DFT results

When La3Pd4Sn7 (C2/m, No. 12) is calculated with r²SCAN, the maximum ρλ over the transport axes is 27.9 ×10⁻¹⁶ Ω m².
We ran r2SCAN+D3(BJ)-ATM on a Sb-for-S substitution (Sb(S)) (site 5 of 8) in ordered Cd0.125Hg0.25Zn0.625S (P3m1, No. 156) (on 1 of 24 sublattice sites) and found that its ΔE_sub is 3.23 eV.
When TiV8Zn3Ga2C4 (P-6m2, No. 187) (partner: Cu(111)) is calculated with r2SCAN+rVV10, the W_ad on Cu(111) (r²SCAN+rVV10) is 4.18 J/m^2 and the wetting ratio with the copper (111) surface calculated using r2SCAN with the rVV10 van der Waals correction is 1.12.
We ran r²SCAN on perovskite-type YRh3B (Pm-3m, No. 221) and found that its vibrational free energy F_vib at T = 50 K is 43 meV atom⁻¹, its vibrational free energy F_vib at T = 100 K is 40 meV atom⁻¹, its vibrational free energy F_vib at T = 200 K is 24 meV atom⁻¹, its vibrational free energy F_vib at T = 298 K is -2 meV atom⁻¹, its vibrational free energy F_vib at T = 600 K is -121 meV atom⁻¹ and its vibrational free energy F_vib at T = 1000 K is -337 meV atom⁻¹.